DFT results

DFT (r2SCAN) predicts that GeV4O10 in P42/mnm has a unit cell volume of 290.7 Å³ and a number of atoms in the cell of 30. PET-OMat-S+D3(BJ) (machine-learned potential) predicts that Zn5Ca3S5Se3 in P3m1 has a unit cell volume (Z = 1) of 390.2 Å³. MACE-MPA-0+D3(BJ) (machine-learned potential) gives CsAgCdSe2 in I-4m2 a unit cell volume of 285.2 Å³, a number of atoms in the cell of 10 and a volume per atom of 28.52 Å³. DFT (r2SCAN) predicts that Sn4AlCu3Ir2Hf5 in Cmc21 has a unit cell volume (60 atoms) of 1120 Å³. DFT (r2SCAN) gives Pt2Si in Fm-3m a unit cell volume (12 atoms) of 185.1 Å³. bond-order (force field) predicts that ZnCdTe2 in P3m1 has a unit cell volume of 122.8 Å³ and a number of formula units Z of 1. DFT (r2SCAN) gives Ni3Ca2 in P-3m1 a unit cell volume (5 atoms) of 111.2 Å³ and a volume per atom of 22.24 Å³. PET-MAD-S 1.6 (machine-learned potential) predicts that Sc2InN3 in Immm has a unit cell volume (Z = 2) of 141.2 Å³. DFT-PBE predicts that Ta2NS in Amm2 has a unit cell volume of 340.9 Å³ and a number of atoms in the cell of 24. DFT-PBE predicts that WHfC2 in P4/mmm has a unit cell volume (Z = 1) of 45.39 Å³. DFT-PBEsol gives BiFr3 in I4/mmm a unit cell volume (8 atoms) of 412.5 Å³. r²SCAN+rVV10 gives tetragonal CaTiO3 in I4/mcm a unit cell volume (20 atoms) of 221.8 Å³. DFT (LDA) gives antifluorite K2O in Fm-3m a unit cell volume of 235.8 Å³ and a number of atoms in the cell of 12. RPBE predicts that cubic ZrN has a unit cell volume of 98.52 Å³, a number of atoms in the cell of 8 and a volume per atom of 12.31 Å³. DFT-PBEsol gives Zr2PbBaO6 in Pmm2 a unit cell volume of 146.1 Å³ and a number of atoms in the cell of 10. MS2 gives W5B21 in P63/m a unit cell volume (52 atoms) of 438.9 Å³. DFT (r2SCAN) predicts that Be4CdTe5 in I-4m2 has a unit cell volume of 497.6 Å³ and a number of atoms in the cell of 20. DFT-PBEsol gives wurtzite AlAs in P63mc a unit cell volume (4 atoms) of 91.85 Å³. optB88-vdW predicts that ZrVSi2 in Pmmm has a unit cell volume (4 atoms) of 63.54 Å³ and a volume per atom of 15.88 Å³. DFT (r2SCAN) gives Al10Pd2La in Fmmm a unit cell volume of 890.8 Å³ and a number of atoms in the cell of 52. DFT (r2SCAN) gives NbSr2O4 in I4/mmm a unit cell volume (Z = 2) of 204.3 Å³. DFT (r2SCAN) predicts that NaLu3O5 in C2/m has a unit cell volume of 511.2 Å³, a number of formula units Z of 4 and a volume per atom of 14.20 Å³. DFT (r2SCAN) gives beta-LiAl in Fd-3m a unit cell volume of 253.5 Å³ and a number of atoms in the cell of 16. MACE-MPA-0 (machine-learned potential) gives MoFe4Rh in F-43m a unit cell volume (24 atoms) of 293.6 Å³. hybrid DFT (HSE06) gives Rb3KGe2I8 in Amm2 a unit cell volume of 1269 Å³, a number of formula units Z of 2 and a volume per atom of 45.32 Å³. MS-B86bl predicts that Sn2Ge3S5 in Immm has a unit cell volume of 436.1 Å³ and a number of atoms in the cell of 20. DFT (LDA) predicts that Cd3S2Se in P-3m1 has a unit cell volume of 121.7 Å³ and a number of formula units Z of 1. MACE-MPA-0 (machine-learned potential) predicts that Ni2VZrGe4 in P4mm has a unit cell volume of 122.1 Å³, a number of atoms in the cell of 8 and a volume per atom of 15.26 Å³. optB86b-vdW predicts that AgCO3 in C2/m has a unit cell volume (Z = 4) of 252.6 Å³. PET-OMAD-S (machine-learned potential) predicts that GaHg3 in P63/mmc has a unit cell volume of 177.0 Å³ and a number of atoms in the cell of 8. DFT-PBEsol gives BiSnIn3 in C2/m a unit cell volume (Z = 4) of 542.0 Å³. DFT (r2SCAN) gives ScSmS3 in Pnma a unit cell volume of 437.0 Å³ and a number of atoms in the cell of 20.